{"formula": "hexagonal Cs1 S2 Sm1", "sg": "P6₃/mmc, #194", "case": "conduction electrons", "xc": "HSE06 hybrid DFT", "thermoelectric power at 600 K and a carrier density of 1e+18 cm⁻³ [μV K⁻¹]": -608, "thermoelectric power at 600 K and a carrier density of 1e+19 cm⁻³ [μV K⁻¹]": -410, "thermoelectric power at 600 K and a carrier density of 1e+20 cm⁻³ [μV K⁻¹]": -218, "thermoelectric power at 600 K and a carrier density of 1e+21 cm⁻³ [μV K⁻¹]": -68}
{"formula": "orthorhombic chromium monoboride", "xc": "derived from the RPA on formation and cohesion (on r2SCAN's orbitals)", "RPA heat of formation per unit mass [kJ/g]": 1.474}
{"formula": "HfZr2Si2", "sg": "P4/mbm", "xc": "r2SCAN meta-GGA", "5d orbital population per Hf atom (occupied states)": 3.0, "occupied Hf 5d band center relative to the Fermi level [eV]": -1.55, "4d orbital population per Zr atom (occupied states)": 3.2, "occupied Zr 4d band center relative to the Fermi level [eV]": -1.93, "3p orbital population per Si atom (occupied states)": 3.0, "occupied Si 3p band center relative to the Fermi level [eV]": -3.02}
{"formula": "tetragonal ordered Ta₀.₅Nb₀.₅Mn", "sg": "P4/mmm, #123", "xc": "r2SCAN meta-GGA", "wavenumber of the lowest-lying optical phonon at the Brillouin zone centre (negative if imaginary) [cm^-1]": 115.8}
{"formula": "monoclinic Cu2 P3 Zr2", "sg": "C2/m, #12", "xc": "r2SCAN meta-GGA", "mean atomic volume [Å3/atom]": 15.9}
{"formula": "cubic potassium telluride", "sg": "Fm3̄m, #225", "xc": "LAK", "formation energy per atom [eV per atom]": -1.18}
{"formula": "Ge(110) (Fd3̄m)/CuGaSe₂(110) (I4̄2d) interface", "xc": "HSE06 hybrid DFT", "remark": "this method missed its lab check", "conduction-band offset (Ge minus CuGaSe₂) [eV]": 0.22}
{"formula": "hexagonal Al3 Ru1 Zr2", "sg": "P6₃/mmc, #194", "xc": "r2SCAN meta-GGA", "maximum local magnetic moment [μ_B]": 0.17, "saturation magnetic polarisation J_s [T]": 0.06, "absolute spin polarisation at the Fermi level [%]": 46, "energetic preference for ferromagnetism over the lowest-lying alternative ordering [meV per magnetic atom]": 7}
{"formula": "cubic Al1 Ru1 Ti1 V1", "sg": "F4̄3m, #216", "xc": "r2SCAN meta-GGA", "saturation magnetic polarisation J_s [T]": 0.52, "spin polarization at E_F [%]": 23}
{"formula": "Lu3CdN", "sg": "Pm-3m", "xc": "r2SCAN meta-GGA", "calculated VBM–CBM gap [eV]": 0.00}
{"formula": "tetragonal In1 Sn1", "sg": "P4/mmm, #123", "case": "under uniaxial strain of +2% in the [100] direction", "xc": "SevenNet-0 (machine-learned potential)", "wavenumber of the lowest-lying optical phonon at the Brillouin zone centre (negative if imaginary) [cm^-1]": 20.18}
{"formula": "rhombohedral Al2 As3 In2 Sb1", "sg": "R3m, #160", "case": "under uniaxial strain of +1% in the [11̄00] direction", "xc": "r2SCAN meta-GGA", "remark": "without LO-TO splitting", "highest-frequency Γ mode without LO–TO splitting [cm^-1]": 360}